First-principles data

At the PET-OMAD-S (machine-learned potential) level, ZnScS2 (R-3m) shows a conventional cell volume (hexagonal axes, Z = 3) of 204.1 Å³. At the r2SCAN+D4 level, BiIn$_2$Se (No. 166) shows a conventional cell volume (hexagonal axes) of 330.6 Å³ and a number of formula units Z of 3. According to MACE-MPA-0 (machine-learned potential), TiZrSr$_2$O$_6$ (No. 87) has a conventional cell volume of 266.3 Å³, a number of formula units Z of 2 and a volume per atom of 13.32 Å³. At the rVV10 level, pyrope garnet Al$_2$Mg$_3$Si$_3$O$_{12}$ shows a conventional cell volume (160 atoms) of 1552 Å³. At the PET-OMAD-S (machine-learned potential) level, AlGaInP$_3$ (No. 156) shows a conventional cell volume (12 atoms) of 263.3 Å³. At the DFT (r2SCAN) level, GaAu (No. 62) shows a conventional cell volume (8 atoms) of 141.9 Å³. At the DFT (r2SCAN) level, TiScC (No. 216) shows a conventional cell volume (Z = 16) of 735.4 Å³ and a volume per atom of 15.32 Å³. According to MACE-MPA-0 (machine-learned potential), PtCaS$_3$ (No. 194) (remark: doubtful: it relaxed to a cell whose proportions differ from the given one's by over 8%) has a conventional cell volume (10 atoms) of 214.8 Å³. According to PET-OMat-S (machine-learned potential), V2MoCu (Fm-3m) has a conventional cell volume of 219.4 Å³, a number of formula units Z of 4 and a volume per atom of 13.71 Å³. At the DFT (r2SCAN) level, AlGaS2Se (Cm) shows a conventional cell volume of 228.5 Å³ and a number of atoms in the cell of 10. According to r2SCAN+U, Co$_2$AgCl$_6$ (No. 12) has a conventional cell volume (Z = 2) of 419.9 Å³. According to DFT (r2SCAN), mullite-type Mn$_2$BiO$_5$ has a conventional cell volume of 369.6 Å³, a number of formula units Z of 4 and a volume per atom of 11.55 Å³. At the DFT (PBE) level, BiAlMn$_2$ (No. 31) shows a conventional cell volume (Z = 2) of 142.3 Å³ and a volume per atom of 17.78 Å³. According to DFT (r2SCAN), MgZn(TeO3)2 (C2/c) has a conventional cell volume of 574.8 Å³ and a number of formula units Z of 4. According to DFT (r2SCAN), HfGaAl (Imma) has a conventional cell volume (12 atoms) of 200.8 Å³ and a volume per atom of 16.73 Å³. According to r2SCAN+D3(BJ), CaOBr (No. 12) has a conventional cell volume (Z = 4) of 257.1 Å³.